Formula; Space group; Method; Result
Ba4Au9In13; P-6m2, hexagonal; r2SCAN; "energy above hull 0.0 meV/atom; cohesive energy 3.28 eV/atom; states at Fermi level 0.41 per eV per atom; unenhanced Sommerfeld coefficient 25.0 mJ/(mol K²); density 9.67 g/cm³; formation energy with spin-orbit coupling -0.594 eV/atom"
Mg3Ag6Zn; P21/m, monoclinic; r2SCAN; "energy above hull 15 meV/atom; cohesive energy 2.52 eV/atom; states at Fermi level 0.27 per eV per atom; unenhanced Sommerfeld coefficient 6.5 mJ/(mol K²); density 7.53 g/cm³"
Ce6Mg23Si; Fm-3m, cubic; r2SCAN; "energy above hull 0.0 meV/atom; cohesive energy 2.39 eV/atom; states at Fermi level 0.66 per eV per atom; unenhanced Sommerfeld coefficient 46.2 mJ/(mol K²); density 3.06 g/cm³"
TiV3Ge2C2; P3m1, trigonal; r2SCAN; "energy above hull 5 meV/atom; cohesive energy 5.83 eV/atom; states at Fermi level 0.48 per eV per atom; unenhanced Sommerfeld coefficient 9.12 mJ/(mol K²); density 6.35 g/cm³"
BaSr2Ga2Sn2; Immm, orthorhombic; r2SCAN; "energy above hull 0.0 meV/atom; cohesive energy 3.28 eV/atom; states at Fermi level 0.28 per eV per atom; unenhanced Sommerfeld coefficient 4.55 mJ/(mol K²); density 5.07 g/cm³; formation energy with spin-orbit coupling -0.735 eV/atom"
Sr2Pd3Ga4Al; P-4m2, tetragonal; r2SCAN; "energy above hull 81 meV/atom; cohesive energy 3.75 eV/atom; states at Fermi level 0.53 per eV per atom; unenhanced Sommerfeld coefficient 12.6 mJ/(mol K²); density 6.60 g/cm³"
SrRhO2; Cmcm, orthorhombic; r2SCAN; "energy above hull 80 meV/atom; cohesive energy 5.09 eV/atom; states at Fermi level 0.25 per eV per atom; unenhanced Sommerfeld coefficient 2.36 mJ/(mol K²); density 6.11 g/cm³"
AgNiS2; R-3m, rhombohedral; r2SCAN; "energy above hull 43 meV/atom; cohesive energy 3.65 eV/atom; states at Fermi level 0.51 per eV per atom; unenhanced Sommerfeld coefficient 4.84 mJ/(mol K²); density 5.38 g/cm³"
Y4C2BiSb; P-6m2, hexagonal; r2SCAN; "energy above hull 94 meV/atom; cohesive energy 5.34 eV/atom; states at Fermi level 0.29 per eV per atom; unenhanced Sommerfeld coefficient 5.52 mJ/(mol K²); density 6.56 g/cm³; formation energy with spin-orbit coupling -0.768 eV/atom"
CrMoTe4; P1, triclinic; r²SCAN+rVV10; "energy above hull 103 meV/atom; cohesive energy 3.54 eV/atom; states at Fermi level 0.36 per eV per atom; unenhanced Sommerfeld coefficient 5.16 mJ/(mol K²); density 6.98 g/cm³; formation energy with spin-orbit coupling -0.239 eV/atom"
SrPtGa6; P4/mmm; r2SCAN; "energy above hull 0.0 meV/atom; cohesive energy 3.62 eV/atom; states at Fermi level 0.26 per eV per atom; unenhanced Sommerfeld coefficient 4.88 mJ/(mol K²); density 7.50 g/cm³; formation energy with spin-orbit coupling -0.548 eV/atom"
Y2PdPt; Pmn21, orthorhombic; r2SCAN; "energy above hull 0.0 meV/atom; cohesive energy 5.65 eV/atom; states at Fermi level 0.60 per eV per atom; unenhanced Sommerfeld coefficient 5.68 mJ/(mol K²); density 8.99 g/cm³; formation energy with spin-orbit coupling -1.133 eV/atom"
Y2Mg3Cu; R-3m, rhombohedral; r2SCAN; "energy above hull 80 meV/atom; cohesive energy 2.95 eV/atom; states at Fermi level 0.62 per eV per atom; unenhanced Sommerfeld coefficient 8.70 mJ/(mol K²); density 3.74 g/cm³"
L11 PdPt; -; r2SCAN; "energy above hull 0.0 meV/atom; cohesive energy 4.93 eV/atom; states at Fermi level 1.80 per eV per atom; unenhanced Sommerfeld coefficient 8.50 mJ/(mol K²); density 16.62 g/cm³; formation energy with spin-orbit coupling -0.044 eV/atom"
TaPd3Pt4; I4/mmm, tetragonal; r2SCAN; "energy above hull 3 meV/atom; cohesive energy 5.81 eV/atom; states at Fermi level 0.61 per eV per atom; unenhanced Sommerfeld coefficient 11.44 mJ/(mol K²); density 17.35 g/cm³; formation energy with spin-orbit coupling -0.430 eV/atom"
Ce5Cu19P12; P31m, trigonal; r2SCAN; "energy above hull 20 meV/atom; cohesive energy 4.34 eV/atom; states at Fermi level 0.48 per eV per atom; unenhanced Sommerfeld coefficient 41.0 mJ/(mol K²); density 6.95 g/cm³"
Pd2AgTe; Fm-3m, cubic; r2SCAN; "energy above hull 102 meV/atom; cohesive energy 3.51 eV/atom; states at Fermi level 0.39 per eV per atom; unenhanced Sommerfeld coefficient 3.64 mJ/(mol K²); density 10.55 g/cm³; formation energy with spin-orbit coupling -0.163 eV/atom"
La2IrZn2; C2/m, monoclinic; r2SCAN; "energy above hull 24 meV/atom; cohesive energy 4.13 eV/atom; states at Fermi level 0.66 per eV per atom; unenhanced Sommerfeld coefficient 7.80 mJ/(mol K²); density 8.39 g/cm³; formation energy with spin-orbit coupling -0.539 eV/atom"
Ru2Rh4Pt3; C2/m, monoclinic; r2SCAN; "energy above hull 14 meV/atom; cohesive energy 5.74 eV/atom; states at Fermi level 0.99 per eV per atom; unenhanced Sommerfeld coefficient 21.06 mJ/(mol K²); density 15.59 g/cm³; formation energy with spin-orbit coupling -0.029 eV/atom"
V2Co3Pt3; Pmmm, orthorhombic; r2SCAN; "energy above hull 59 meV/atom; cohesive energy 5.41 eV/atom; states at Fermi level 0.70 per eV per atom; unenhanced Sommerfeld coefficient 13.12 mJ/(mol K²); density 13.68 g/cm³; formation energy with spin-orbit coupling -0.336 eV/atom"
Li2Mg2PdAuGa2; P-4m2; r2SCAN; "energy above hull 7 meV/atom; cohesive energy 3.00 eV/atom; states at Fermi level 0.27 per eV per atom; unenhanced Sommerfeld coefficient 5.12 mJ/(mol K²); density 6.78 g/cm³; formation energy with spin-orbit coupling -0.541 eV/atom"
ScZr2Sn; Cmcm, orthorhombic; r2SCAN; "energy above hull 10 meV/atom; cohesive energy 5.13 eV/atom; states at Fermi level 0.43 per eV per atom; unenhanced Sommerfeld coefficient 4.08 mJ/(mol K²); density 6.03 g/cm³; formation energy with spin-orbit coupling -0.461 eV/atom"
BaCa4Ge3; P4/mmm, tetragonal; r2SCAN; "energy above hull 85 meV/atom; cohesive energy 3.40 eV/atom; states at Fermi level 0.36 per eV per atom; unenhanced Sommerfeld coefficient 6.80 mJ/(mol K²); density 3.48 g/cm³"
ZnPdGaO4; C2/m; r2SCAN; "energy above hull 84 meV/atom; cohesive energy 4.18 eV/atom; states at Fermi level 0.03 per eV per atom; unenhanced Sommerfeld coefficient 0.56 mJ/(mol K²); density 6.60 g/cm³"